DFT results

intermetallic BaCaIn2Sn2 in P-3m1 by r2SCAN => orbital-resolved DOS at E_F for Ba 5d (eV⁻¹ per Ba atom) 0.55, orbital-resolved DOS at E_F for Ca 3d (eV⁻¹ per Ca atom) 0.31, orbital-resolved DOS at E_F for In 5s (eV⁻¹ per In atom) 0.046, orbital-resolved DOS at E_F for In 5p (eV⁻¹ per In atom) 0.24, orbital-resolved DOS at E_F for Sn 5s (eV⁻¹ per Sn atom) 0.014, orbital-resolved DOS at E_F for Sn 5p (eV⁻¹ per Sn atom) 0.29
Rb2STe in Pnma by r2SCAN+rVV10 => ΔH_f -1.08 eV/atom
intermetallic MgZnLa2Al2 in Immm by r2SCAN => theoretical density 4.663 g/cm3, average nearest-neighbour interatomic distance 2.904 angstrom, cell parameter a 4.218 angstrom, lattice parameter b 4.533 angstrom, lattice constant c 15.70 angstrom, average Al-site bond length (9 nearest neighbors) 3.046 angstrom
zinc-blende GaAs in F-43m by phonons at Γ and the response to a field (r2SCAN) => ε_static as supplied to AMSET 13.6, effective PO phonon energy ħω_PO 36 meV